crystal; space group; system; theory; remark; result
Ca₂CuAg; Amm2; -; DFT-r2SCAN; -; "unscreened free-carrier plasma energy ħω_p 4.99 eV; smallest principal Drude plasma energy ħω_p 4.25 eV; lowest bulk plasmon energy 8.72 eV; negative of the ratio of the real to the imaginary part of the permittivity at 633 nm 0.87; α_s (opaque sample) 30 %; luminous transmittance T_lum for a 10 nm thin film 42 %"
In0.625Mn0.375N; P63mc; random alloy; DFT-r2SCAN; -; "mean nearest-neighbour In–N distance 2.16 angstrom; mean nearest-neighbour Mn–N distance 1.98 angstrom"
Rb₂PuTa₂O₇; I4/mmm; -; DFT-r2SCAN; -; local magnetic moment on Pu 5.02 Bohr magnetons
HfO2; Pca21; Sr on Hf's site next to Ta on Hf's site; DFT-HSE06; "Sr_Hf–Ta_Hf(-7) may not be converged; some electrons of Sr_Hf–Ta_Hf(-7) may be the host's own; shallow levels aren't counted"; minimum stable defect charge q -7 e
Sr3Au2; R-3; (10-11) surface, ending in Au over Sr; DFT-r2SCAN; -; outward relaxation of surface Au atoms relative to the slab center -0.25 angstrom
MnFePtAl; F4̄3m; -; DFT-r2SCAN; -; net spin moment 1.00 μB per atom
Rb2W2O7; P21/c; -; DFT-r2SCAN; -; volume per atom 15.5 A^3/atom
bcc sodium(100) contact to hexagonal indium nitride (112̄0); -; -; r2SCAN+rVV10 with HSE06 band edges; this method failed a lab check: a barrier's change between two metals on one substrate; "n-type Schottky barrier height -0.50 eV; p-type Schottky barrier height 1.18 eV"
Co5Ni2; C2/m; -; EAM (force field); -; "shear modulus (VRH average) 95.76 GPa; Young's modulus (Voigt–Reuss–Hill average) 250.9 GPa; ν_VRH 0.310; polycrystalline P-wave velocity 6.470 km/s; shear sound speed (polycrystalline) 3.395 km/s; Debye temperature from elastic wave velocities 497.0 K"
Mg₃Ge₂; P4/mbm; -; PET-OMAD-S (machine-learned potential); -; "single-crystal elastic constant C44 17.03 GPa; highest Gamma-point phonon wavenumber of the calculated cell 257.0 1/cm; ν_VRH 0.313; polycrystalline P-wave velocity 4.764 km/s; shear sound speed (polycrystalline) 2.487 km/s; Debye temperature from elastic wave velocities 306.2 K"
BaAuZnGa₂(100) surface; I4̄m2; film thickness 9.2 Å; N12; -; DOS near E_F (about ±0.2 eV) 0.576 states/eV per atom
LuOI; P4/nmm; -; r2SCAN+rVV10 shifted to the HSE06 gap; -; "n_o(589 nm) 2.28; n (E ∥ c, λ = 589 nm) 2.13"
Ag₃Nb₄O₁₂; P1̄; -; DFT-r2SCAN; -; "maximum on-site magnetic moment 0.44 Bohr magnetons; saturation magnetization 0.00 T; E(lowest non-FM order) − E(FM) -2 meV per magnetic atom"
I41/amd YVO4(110) on P63mc GaN(10-10); -; -; r2SCAN+rVV10 with HSE06 band edges; -; "hole barrier from YVO₄ into GaN -1.95 eV; electron barrier from GaN into YVO₄ -0.69 eV"
Ca₃Ni₈Ag; R3m; -; DFT-r2SCAN; -; "saturation magnetization 0.17 T; electron spin polarisation at ε_F -40 %"
Li₄CrPaO₆; C2; -; r2SCAN+U; -; abs(m_spin) on Cr (SOC) 2.41 Bohr magnetons
CuSnP₂; I4̄2d; -; DFT-r2SCAN; -; density of states at the Fermi level 0.55 per eV per atom
ordered Si₁.₅Ge₀.₅C₃; Cm; +2.4% [100] uniaxial strain, lateral dimensions fixed; DFT-HSE06; -; "calculated direct band gap 1.703 eV; 50th-percentile optical transition energy 7.878 eV"
YHgPb2; P4/mmm; -; DFT-r2SCAN; -; ρ × λ (worst axis) 14.1 ×10⁻¹⁶ Ω m²
tetragonal Nb₃Si₂(100)/orthorhombic indium(I) iodide (010); -; -; r2SCAN+rVV10; -; "shortest interfacial contact distance 2.70 angstrom; dipole-induced potential shift at the interface 0.14 eV"
Ta₂SbO₇; C2/c; -; r2SCAN+rVV10; -; "density 8.07 g/cm^3; energy above the lowest-energy combination of other phases 50 meV atom⁻¹; atomization energy per atom 6.55 eV/atom"
Ba₇SrTi₈O₂₄; I4mm; interstitial sulfur atom (Sᵢ); r2SCAN, against HSE06's band edges; -; "donor transition level below the conduction band minimum 1.00 eV; depth of the defect's deepest level from the nearer band edge 1.19 eV"
Mg₈InGa₂; C2/m; -; DFT-r2SCAN; -; "real permittivity ε′ at 633 nm -24; optical dielectric constant (imaginary part, 633 nm) 36"
K₂ErPuTe₄; P2/m; -; r2SCAN+rVV10; -; "m_e* along b 4.9 m_e; m_e* at 3° from a 17 m_e"
ScAlSn; Cmcm; 119Sn Mössbauer parameters; DFT-r2SCAN; -; "isomeric shift of Sn referred to CaSnO₃ or SnO₂ 1.88 mm/s; QS(Sn) 0.82 mm/s; electric field gradient V_zz at Sn -8.95 ×10²¹ V/m²; Sn quadrupolar asymmetry parameter η_Q 0.84"
CrB-type NdPt; -; -; DFT-r2SCAN; -; "Drude plasma frequency 5.3 eV; square root of the mean-square Fermi velocity 0.64 ×10⁶ m/s; total DOS at the Fermi level (both spins) 0.62 per eV per atom; electron–phonon coupling constant λ 0.35; electron–phonon transport coupling constant λ_tr 0.34; phonon energy at which the cumulative transport electron-phonon coupling reaches half its total 9.9 meV"
hexagonal Ti₂GaC(0001)/orthorhombic molybdenum trioxide (100); -; -; r2SCAN+rVV10; -; "shortest interfacial contact distance 1.95 angstrom; dipole-induced potential shift at the interface -1.73 eV"
amorphous Sb24S50Te26; -; -; r2SCAN+rVV10; a learned potential made the glass; static dielectric constant ε_0 30.1
WMnNi₁₄; P4/mmm; -; DFT-r2SCAN; -; ΔH_f -0.03 eV/atom
La2Pt4ZnGa3; P-4m2; -; DFT-r2SCAN; -; "volume-specific absorption cross-section σ_abs/V of a small sphere in H₂O (400–700 nm) 21 μm²/μm³; volume-specific absorption cross-section σ_abs/V of a small sphere in H₂O (700–1350 nm) 5.8 μm²/μm³"
Ge₃₂As₃₆Se₃₂ glass (at.%); -; -; DFT-r2SCAN; a learned potential made the glass; static dielectric constant ε_0 16.433
Ba₄Nb₃VO₁₂; Im3̄m; -; DFT-HSE06; -; maximum absolute site-projected moment within V spheres 2.00 Bohr magnetons